compound  symmetry  functional  r2SCAN-calculated K_Reuss at 300 K [GPa]
Na1 Nb1 O2  #194  r²SCAN+rVV10, Reuss's bound at 300 K  154.6
Ga8 Ni1 Sc2  #123  r²SCAN, Reuss's bound at 300 K  85.8